First-principles data

Sc2SbSe in No. 160; r²SCAN; (ρλ)_ab: 15.32 10⁻¹⁶ Ω m²; ρ_0λ along c: 39.19 10⁻¹⁶ Ω m²
SrAgIrGe2 in No. 119; GGA-PBEsol; (ρλ)_ab: 13.33 10⁻¹⁶ Ω m²; ρ_0λ along c: 14.79 10⁻¹⁶ Ω m²; ν (Hill average): 0.331; polycrystalline longitudinal elastic wave velocity v_l: 3.885 km s⁻¹; aggregate shear-wave velocity V_S: 1.952 km s⁻¹; Debye temperature (elastic): 241.5 K
Y2Ru3Cu in R-3m; GGA-PBEsol; (ρλ)_ab: 9.705 10⁻¹⁶ Ω m²; ρ_0λ along c: 19.21 10⁻¹⁶ Ω m²; ν (Hill average): 0.369; polycrystalline longitudinal elastic wave velocity v_l: 5.042 km s⁻¹; aggregate shear-wave velocity V_S: 2.299 km s⁻¹; Debye temperature (elastic): 300.9 K
ScAlGa in I4/mmm; GGA-PBEsol; (ρλ)_ab: 13.61 10⁻¹⁶ Ω m²; ρ_0λ along c: 15.34 10⁻¹⁶ Ω m²; ν (Hill average): 0.270; polycrystalline longitudinal elastic wave velocity v_l: 5.880 km s⁻¹; aggregate shear-wave velocity V_S: 3.301 km s⁻¹; Debye temperature (elastic): 418.1 K
La3ZnN in No. 123; GGA-PBEsol; (ρλ)_ab: 10.34 10⁻¹⁶ Ω m²; ρ_0λ along c: 19.12 10⁻¹⁶ Ω m²; ν (Hill average): 0.276; polycrystalline longitudinal elastic wave velocity v_l: 3.849 km s⁻¹; aggregate shear-wave velocity V_S: 2.142 km s⁻¹; Debye temperature (elastic): 248.4 K
HfZrO in No. 156; r²SCAN; (ρλ)_ab: 24.54 10⁻¹⁶ Ω m²; ρ_0λ along c: 12.65 10⁻¹⁶ Ω m²
BaSrCuGa in No. 160; GGA-PBEsol; (ρλ)_ab: 33.21 10⁻¹⁶ Ω m²; ν (Hill average): 0.317; polycrystalline longitudinal elastic wave velocity v_l: 2.466 km s⁻¹; aggregate shear-wave velocity V_S: 1.276 km s⁻¹; Debye temperature (elastic): 131.3 K
Sn2CuIn in P4/mmm; GGA-PBEsol; (ρλ)_ab: 7.734 10⁻¹⁶ Ω m²; ρ_0λ along c: 7.793 10⁻¹⁶ Ω m²; ν (Hill average): 0.448
Nb2W in I4/mmm; r²SCAN; (ρλ)_ab: 5.225 10⁻¹⁶ Ω m²; ρ_0λ along c: 7.662 10⁻¹⁶ Ω m²